First-principles data

When BAlAsSb (R3m) is calculated with PBE+D3(BJ), the unit cell volume (hexagonal axes) is 245.7 Å³ and the number of formula units Z is 3.
When K2Mg2AsP (Pmma) is calculated with HSE06 hybrid DFT, the volume of the conventional unit cell is 311.5 Å³ and the number of formula units Z is 2.
When In4GaP3Sb2 (Imm2) is calculated with PET-MAD-S 1.6 (machine-learned potential), the cell volume V is 559.7 Å³ and the number of atoms in the cell is 20.
We ran r2SCAN meta-GGA on TaRh2 (Pnma) and found that its unit cell volume is 181.3 Å³, its number of atoms in the cell is 12 and its volume per atom is 15.11 Å³.
When Li5AuO4 (C2/m) is calculated with r2SCAN meta-GGA, the unit cell volume (Z = 2) is 202.6 Å³ and the volume per atom is 10.13 Å³.
When MgZnAl4O8 (F-43m) is calculated with SevenNet-0 (machine-learned potential), the cell volume V is 545.8 Å³, the number of formula units Z is 4 and the volume per atom is 9.747 Å³.
We ran r2SCAN meta-GGA on MnCo2Ni5 (Fmm2) and found that its cell volume (Z = 4) is 350.7 Å³.
When La4Pt9Ga24 (C2/m) is calculated with r2SCAN meta-GGA, the unit cell volume (Z = 2) is 1314 Å³.
We ran r2SCAN meta-GGA on GdNiP (P63/mmc) and found that its unit cell volume (Z = 2) is 103.3 Å³ and its volume per atom is 17.22 Å³.
When Ga7Sb5As2 (R3m) is calculated with PET-MAD-S 1.6 (machine-learned potential), the unit cell volume (hexagonal axes) is 1140 Å³ and the number of atoms in the cell is 42.
When PbZrO3 (P21/m) is calculated with PET-OMAD-S (machine-learned potential), the unit-cell volume is 136.8 Å³, the number of atoms in the cell is 10 and the volume per atom is 13.68 Å³.
When Zr3Ir5Be2 (P4/mbm) is calculated with r2SCAN meta-GGA, the cell volume is 299.2 Å³, the number of atoms in the cell is 20 and the volume per atom is 14.96 Å³.
We ran DFT-LDA on Al3Ti2N3O4 (I-4m2) and found that its unit cell volume is 250.8 Å³ and its number of formula units Z is 2.
We ran r2SCAN meta-GGA on CsRb3TlBr5 (P1) and found that its volume of the conventional unit cell is 421.1 Å³ and its number of atoms in the cell is 10.
We ran PET-OMat-S (machine-learned potential) on CoNb (Pm-3m) and found that its volume of the unit cell (2 atoms) is 29.59 Å³.
When VSbO4 (C2/c) is calculated with r2SCAN+D4, the conventional cell volume is 310.3 Å³ and the number of atoms in the cell is 24.
We ran DFT-LDA on SnCd4S2Te3 (R3m) and found that its unit cell volume (hexagonal axes, Z = 3) is 916.5 Å³.
We ran DFT (PBEsol) on SiC2 (silicon dicarbide) (P-3m1) and found that its unit cell volume (Z = 2) is 54.55 Å³.
When Pd4Co4Si3Ge (I4mm) is calculated with PET-OMat-S (machine-learned potential), the volume of the conventional unit cell (24 atoms) is 315.0 Å³.
We ran r2SCAN+rVV10 on Mn2Sc2Se5 (P-1) and found that its unit cell volume is 597.5 Å³ and its number of formula units Z is 3.
When Li2PtH2 (I4/mmm) is calculated with r2SCAN meta-GGA, the volume of the conventional unit cell (10 atoms) is 99.10 Å³.
We ran DFT (PBEsol) on Sc2Mn3Ir (R-3m) and found that its volume of the conventional unit cell (hexagonal axes) is 253.4 Å³ and its number of atoms in the cell is 18.
When La3Ag2Ga7 (R-3m) is calculated with r2SCAN meta-GGA, the volume of the unit cell (hexagonal axes, Z = 3) is 744.5 Å³.
When ScHgAl (P63/mmc) is calculated with r2SCAN meta-GGA, the unit cell volume is 117.7 Å³ and the number of formula units Z is 2.
When CoNiSi (Pnma) is calculated with DFT (PBE), the volume of the conventional unit cell is 130.5 Å³ and the number of formula units Z is 4.
When LaMgGa2Al (I-4m2) is calculated with r2SCAN meta-GGA, the volume of the unit cell is 213.9 Å³ and the number of atoms in the cell is 10.
When Na2Sb4O7 (C2/c) is calculated with r2SCANh, the cell volume is 945.4 Å³ and the number of formula units Z is 4.
We ran r2SCAN meta-GGA on Gd3Ni3IrGa2 (Imma) and found that its cell volume (36 atoms) is 612.0 Å³.
We ran r2SCAN meta-GGA on NiTi3S6 (P-31c) and found that its volume of the unit cell is 342.8 Å³ and its number of formula units Z is 2.
We ran DFT (PBEsol) on MgZr3Ir2NiAl2 (Amm2) and found that its unit cell volume is 304.4 Å³ and its number of formula units Z is 2.
We ran r2SCAN meta-GGA on TiNb2Ru3 (P4/mmm) and found that its unit cell volume (Z = 1) is 91.73 Å³.
When Mg4CoZn (I4/mcm) is calculated with r2SCAN meta-GGA, the cell volume is 447.6 Å³ and the number of atoms in the cell is 24.